First-principles data

hybrid DFT (HSE06) run on Cd4STe3 in P3m1 finished: calculated smallest valence-to-conduction band gap at the same k-point = 1.140 eV